We ran r2SCAN+U on MgCoTeO6 (P-31c, #163) and found that its electrons per atom (filled shells, Co 3d) is 6.9, its band centre from the valence band top (filled shells, Co 3d) is -3.55 eV, its electrons per atom (filled shells, Te 5s) is 0.7, its band centre from the valence band top (filled shells, Te 5s) is -9.41 eV, its electrons per atom (filled shells, Te 5p) is 1.2 and its band centre from the valence band top (filled shells, Te 5p) is -5.44 eV.
We ran r2SCAN+rVV10 on C26H30O10 (P-1, #2) and found that its nearest neighbours (C–H) is 1.08 Å, its nearest neighbours (C–O) is 1.21 Å and its nearest neighbours (C–C) is 1.38 Å.
When Ni3FeSe4 (P-43m, #215) is calculated with r2SCAN with spin–orbit coupling, the orbital moments (spins along a, Ni) is 0.061 μB and the orbital moments (spins along a, Fe) is 0.050 μB.
When ScTaNb4 (P-1, #2) is calculated with DFT (r2SCAN), the theoretical band gap is 0.00 eV.
We ran DFT (r2SCAN) on Pd2Pt3Al2 (C2/m, #12) and found that its mean Bader basin volume (Pd) is 17.7 Å³, its mean Bader basin volume (Pt) is 19.3 Å³ and its mean Bader basin volume (Al) is 5.4 Å³.
We ran DFT (r2SCAN) on LiFePt6 (Fm-3m, #225) and found that its electrons per atom (filled shells, Fe 3d) is 6.4, its band centre from the Fermi level (filled shells, Fe 3d) is -4.07 eV, its electrons per atom (filled shells, Pt 5d) is 9.0 and its band centre from the Fermi level (filled shells, Pt 5d) is -3.52 eV.
When Al2NP (Pmc21, #26) is calculated with DFT (r2SCAN), the volume is 14.7 Å³/atom.
We ran r2SCAN+U on La4CuMn3O12 (P-1, #2) (remark: metallic, and in good metals electrons carry most of the heat) and found that its bulk over shear modulus is 2.58, its longitudinal sound speed is 6.06 km/s, its transverse sound speed is 3.06 km/s, its mean sound speed is 3.43 km/s, its Debye temperature is 448 K and its minimum lattice thermal conductivity is 1.3 W/(m K).
When cubic YPd3(100)/cubic ZnGa2O4(100) is calculated with r2SCAN+rVV10 with HSE06 band edges (remark: this method failed a lab check: a barrier's change between two metals on one substrate), the electron barrier is 0.285 eV and the hole barrier is 4.13 eV.
When electrons in Zn8Se7S (F-43m) is calculated with r2SCAN with spin–orbit coupling, the highest power factor over relaxation time (300 K) is 1.5 ×10¹⁰ W/(m K² s), the highest power factor over relaxation time (600 K) is 4.0 ×10¹⁰ W/(m K² s) and the highest power factor over relaxation time (900 K) is 7.2 ×10¹⁰ W/(m K² s).
When beta-tridymite SiO2 (P63/mmc) is calculated with B1WC, the theoretical band gap is 7.21 eV. When SiO2 (amorphous, fused silica) is measured, the band gap is 9.0 eV (298 K).
We ran r2SCAN+D4 on Ba3V4O13 (C2/c, #15) and found that its theoretical band gap is 3.39 eV.
We ran DFT-PBEsol on NiSnF6 (R-3, #148) and found that its lowest optical phonon at the zone centre (negative if imaginary) is 123.1 cm⁻¹.
We ran HSEsol on V8Rh (I4/mmm) and found that its density of states within about 0.2 eV of the Fermi level is 0.775 states/eV per atom.
We ran DFT (r2SCAN) on Th2NAsO (P3m1, #156) (+1.5% biaxial strain in (0001), no Poisson relaxation) and found that its static dielectric constant is 27.0.
When monolayer PdS2 on NbSe2 is calculated with r2SCAN+rVV10, the unrelaxed work of separation is 0.292 J/m², the spacing is 3.14 Å, the work function of the contact is 5.78 eV and the change of vacuum level on adding the sheet is -0.272 eV.
We ran DFT (r2SCAN) on PaPtCu (P63/mmc, #194) and found that its mean Bader basin volume (Pa) is 19.2 Å³, its mean Bader basin volume (Pt) is 22.1 Å³ and its mean Bader basin volume (Cu) is 13.3 Å³.
We ran DFT (r2SCAN) on IrSb3 (iridium triantimonide) (Im-3, #204) and found that its theoretical band gap is 0.36 eV.
We ran DD-RSH-CAM with spin-orbit coupling on sillenite Bi12TiO20 (at the r²SCAN equilibrium geometry) and found that its theoretical least direct gap is 4.17 eV.
When Sc4Pt5Al (P4/mmm, #123) is calculated with DFT (r2SCAN), the absorption of a small sphere in water (400 to 700 nm) is 31 μm²/μm³ and the absorption of a small sphere in water (700 to 1350 nm) is 5.4 μm²/μm³.
We ran r2SCAN+rVV10 with HSE06 band edges on ZrSeS on MoSSe and found that its electron barrier from the lower sheet into the upper is -1.19 eV.
When the orthorhombic Si2N2O(110)/orthorhombic InBr(010) interface is calculated with r2SCAN+rVV10, the work of separation is 0.89 J/m², the shortest distance across is 2.18 Å and the interface dipole is 1.31 eV.
When TiIn2 (100) (Cmmm, #65) (8.5 Å slab) is calculated with v2-sregTM, the theoretical band gap is 0.00 eV.
When Ba2IrCuGa6 (R-3m) is calculated with DFT (r2SCAN), the interband ε2 (0.5 eV) is 70, the interband ε2 (0.75 eV) is 47, the interband ε2 (1 eV) is 26, the interband ε2 (1.25 eV) is 27, the interband ε2 (1.5 eV) is 21 and the interband ε2 (2 eV) is 22.